Computed values

According to WC, ZnTiN$_{2}$ in I$\bar{4}$2d, no. 122 has a volume of the conventional unit cell (16 atoms) of 190.1 Å³.
At the PET-OMat-S (machine-learned potential) level, IrNiGeSi in Pm, no. 6 shows a volume of the conventional unit cell of 114.3 Å³, a number of formula units Z of 2 and a volume per atom of 14.29 Å³.
At the DFT-r2SCAN level, zircon-type PrVO$_{4}$ shows a volume of the conventional unit cell of 356.2 Å³ and a number of atoms in the cell of 24.
At the DFT-r2SCAN level, BaAg$_{5}$Sn$_{7}$ in Imm2, no. 44 shows a volume of the conventional unit cell (26 atoms) of 632.1 Å³.
At the DFT-PBEsol level, Ca3LaS4 in Cmmm shows a volume of the conventional unit cell of 366.3 Å³ and a number of atoms in the cell of 16.
According to DFT-r2SCAN, Cs$_{2}$RuO$_{4}$ in Pnma, no. 62 has a volume of the conventional unit cell (Z = 4) of 633.9 Å³.
At the DFT-PBEsol level, Cr$_{2}$O$_{3}$ in Immm, no. 71 (remark: not the ground state) shows a volume of the conventional unit cell of 101.8 Å³ and a number of formula units Z of 2.
At the DFT-PBEsol level, Zr$_{8}$Pb$_{2}$C$_{7}$ in R$\bar{3}$m, no. 166 shows a volume of the conventional unit cell (hexagonal axes, Z = 3) of 759.4 Å³.
At the r2SCAN+rVV10 level, Ga$_{3}$Se$_{4}$ in P$\bar{4}$3m, no. 215 shows a volume of the conventional unit cell of 176.9 Å³, a number of formula units Z of 1 and a volume per atom of 25.27 Å³.
At the rVV10 level, C$_{4}$H$_{8}$N$_{2}$O$_{2}$Te in P$\bar{1}$, no. 2 shows a volume of the conventional unit cell (Z = 2) of 345.8 Å³.
At the SevenNet-0 (machine-learned potential) level, eta2-AlCu in C2/m shows a volume of the conventional unit cell of 280.0 Å³ and a number of atoms in the cell of 20.
At the PET-MAD-S 1.6 (machine-learned potential) level, GaAlAsP in Pm shows a volume of the conventional unit cell of 172.9 Å³ and a number of formula units Z of 2.
At the r2SCAN+rVV10 level, CsThSe$_{2}$ in P6$_{3}$/mmc, no. 194 shows a volume of the conventional unit cell of 264.6 Å³ and a number of formula units Z of 2.
According to PET-OMat-S (machine-learned potential), CoRu in R$\bar{3}$m, no. 166 (remark: not the ground state) has a volume of the conventional unit cell (hexagonal axes, 6 atoms) of 74.51 Å³.
At the DFT-r2SCAN level, CaY$_{2}$O$_{4}$ in Cmcm, no. 63 shows a volume of the conventional unit cell (28 atoms) of 394.8 Å³.
At the PET-OMAD-S (machine-learned potential) level, Ag$_{2}$GaBS$_{4}$ in I$\bar{4}$, no. 82 shows a volume of the conventional unit cell of 292.1 Å³ and a number of formula units Z of 2.